DFT results

[AM05] Sr₂Sc₂O₅ [C2/m]: cell volume V = 266.1 Å³, number of atoms in the cell = 18, volume per atom = 14.78 Å³
[MACE-MPA-0 (machine-learned potential)] fcc palladium: cell volume V = 62.08 Å³, number of atoms in the cell = 4, volume per atom = 15.52 Å³
[DFT (r2SCAN)] CmPS₃ [P2₁/m]: unit cell volume = 207.0 Å³, number of atoms in the cell = 10, volume per atom = 20.70 Å³
[DFT (r2SCAN)] KNa2FeO3 [Pnma]: volume of the unit cell (28 atoms) = 408.5 Å³
[GFN1-xTB (tight binding)] GaAl₃As₃Sb [Pmm2]: conventional cell volume (8 atoms) = 185.2 Å³
[hybrid DFT (HSE06)] Fe₂Ga₂Ge [C2/m] (remark: not the ground state): unit-cell volume = 156.8 Å³, number of formula units Z = 2
[r2SCAN+U] MgMnSnO₄ [Imma]: unit cell volume (28 atoms) = 336.3 Å³, volume per atom = 12.01 Å³
[DFT-PBEsol] Zr₃MoRu₂Si₃ [Amm2]: unit cell volume (Z = 2) = 284.4 Å³
[r2SCAN+rVV10] VSnO4 [Pmc21]: volume of the unit cell (12 atoms) = 141.3 Å³
[DFT (r2SCAN)] Mg4SSe3 [I-42m]: unit cell volume = 405.4 Å³, number of atoms in the cell = 16
[DFT (r2SCAN)] La6ReO12 [R-3]: unit cell volume (hexagonal axes, 57 atoms) = 912.6 Å³
[PBE+D3(BJ)] tetragonal LaOBiS₂: volume of the unit cell (10 atoms) = 224.6 Å³
[hybrid DFT (HSE06)] SrHfF6 [P-31c]: unit cell volume = 303.8 Å³, number of atoms in the cell = 16
[DFT-PBE] rock-salt silver(I) chloride: unit-cell volume (8 atoms) = 176.2 Å³, volume per atom = 22.02 Å³
[CHGNet 0.3.0 (machine-learned potential)] NbAs (niobium monoarsenide) [I4₁md]: volume of the unit cell = 142.9 Å³, number of atoms in the cell = 8, volume per atom = 17.87 Å³
[hybrid DFT (HSE06)] Mg₂Cd₃S₃Se₂ [R3m]: cell volume V (hexagonal axes) = 771.8 Å³, number of formula units Z = 3